DFT results

AlInP₂ [P3m1, trigonal] by CHGNet 0.3.0+D3(BJ) (machine-learned potential) => volume of the conventional unit cell 178.7 Å³, number of formula units Z 2, volume per atom 22.34 Å³
B₆Ce [Pm3̄m, cubic] by PBE => volume of the conventional unit cell (Z = 1) 69.83 Å³, volume per atom 9.975 Å³
HfZr2S2Se2Te2 [Cm] by SCAN+rVV10 => volume of the conventional unit cell 483.6 Å³, number of atoms in the cell 18
I₃K₂Na [Immm, orthorhombic] by PET-OMat-S (machine-learned potential) => volume of the conventional unit cell (12 atoms) 510.3 Å³, volume per atom 42.52 Å³
KHgSb [P63/mmc] by r2SCAN => volume of the conventional unit cell (Z = 2) 207.6 Å³
Au₃C₆Li₂Na [R32, rhombohedral] by PET-OMAD-S (machine-learned potential) => volume of the conventional unit cell (hexagonal axes, Z = 3) 625.6 Å³, volume per atom 17.38 Å³
O₃V₂ [P1, triclinic] by r2SCAN+U => volume of the conventional unit cell (10 atoms) 103.7 Å³
Bi [Fm3̄m, cubic] by PBEsol (remark: doubtful) => volume of the conventional unit cell (4 atoms) 120.9 Å³, volume per atom 30.22 Å³
AsTe₂Ti₂ [R3̄m, rhombohedral] by PBE => volume of the conventional unit cell (hexagonal axes) 362.1 Å³, number of atoms in the cell 15
O₆Sc₂Sr₃ [I4/mmm, tetragonal] by r2SCAN => volume of the conventional unit cell 330.2 Å³, number of formula units Z 2, volume per atom 15.01 Å³
CN₄Si₂ [Aea2, orthorhombic] by PBEsol => volume of the conventional unit cell 376.1 Å³, number of atoms in the cell 28, volume per atom 13.43 Å³
CoNi6Al [P4/mmm] by EAM (force field) => volume of the conventional unit cell (8 atoms) 91.89 Å³
F₆LiV [Fm3̄m, cubic] by r2SCAN+SOC => volume of the conventional unit cell (Z = 4) 433.0 Å³, volume per atom 13.53 Å³
Mo₂NiRu [Pmm2, orthorhombic] by PBEsol => volume of the conventional unit cell 54.37 Å³, number of formula units Z 1, volume per atom 13.59 Å³
HfPb [Cmcm, orthorhombic] by HSE06 => volume of the conventional unit cell (8 atoms) 194.0 Å³
B₂CNb₂ [R3̄m, rhombohedral] by r2SCAN => volume of the conventional unit cell (hexagonal axes, 30 atoms) 300.9 Å³